DFT results

GeSi3 [P-4m2], Ge vacancy (V_Ge) | the study of a defect in DD-RSH-CAM (with r2SCAN's lattice and size correction) | defect acceptor level above the VBM (DD-RSH-CAM) 0.70 eV | DD-RSH-CAM energy separation between the deepest germanium vacancy level and the closer band edge 0.19 eV | donor level below the CBM (DD-RSH-CAM) 0.74 eV